DFT results

When cubic Mn3 Ni8 Sb5 (space group Pm$\bar{3}$m, cubic) (transition: Curie) is calculated with PBE force theorem, the Curie-Weiss temperature by the force theorem is 336 K, the magnon bandwidth by the force theorem is 72 meV and the spin-wave stiffness by the force theorem is 78 meV Å².

We ran PBE force theorem on hexagonal CsNiCl$_{3}$ (cesium nickel chloride) (space group P6$_{3}$/mmc, hexagonal) (transition: Néel) and found that its Curie-Weiss temperature by the force theorem is -64 K. Experiment gives it a Curie-Weiss temperature of -69 K (magnetic susceptibility).